PBEsol+DMFT predicts that Nb7Mn6 in R-3m has a linear specific heat coefficient γ of 96.66 mJ/(mol K²).